[r2SCAN+rVV10 shifted to the HSE06 gap] Hg₂TeO₃ (Pma2): n (E ∥ a, λ = 589 nm) = 2.40, n (E ∥ b, λ = 589 nm) = 2.51, n (E ∥ c, λ = 589 nm) = 2.43
[r2SCAN+rVV10 shifted to the HSE06 gap] RbTlI2 (P4/mmm): ordinary refractive index at 589 nm = 2.34, n (E ∥ c, λ = 589 nm) = 2.32
[r2SCAN+rVV10 shifted to the HSE06 gap] K₂MgSnS₄ (I-4): ordinary refractive index at 589 nm = 2.15, n (E ∥ c, λ = 589 nm) = 2.05
[r2SCAN shifted to the HSE06 gap] CaMg₃₀NbO₃₂ (P4/mmm): ordinary refractive index at 589 nm = 1.76, n (E ∥ c, λ = 589 nm) = 1.79
[r2SCAN+U+rVV10 shifted to the HSE06 gap] RbBe₂MnCl₈ (P-1): n (λ = 589 nm, E at 26° to c) = 1.53, principal refractive index at 589 nm (17° from a) = 1.60, refractive index at 589 nm in a direction 19° from the b axis = 1.75
[r2SCAN shifted to the HSE06 gap] CsAm(SO₄)₂ (P-3): ordinary refractive index at 589 nm = 1.56, n (E ∥ c, λ = 589 nm) = 1.57
[r2SCAN shifted to the HSE06 gap] Fr2NaRh3F12 (R-3m): ordinary refractive index at 589 nm = 1.77, n (E ∥ c, λ = 589 nm) = 1.68
[r2SCAN shifted to the HSE06 gap] RbPuSbO₆ (Imma): n (E ∥ a, λ = 589 nm) = 2.11, n (E ∥ b, λ = 589 nm) = 2.16, n (E ∥ c, λ = 589 nm) = 2.08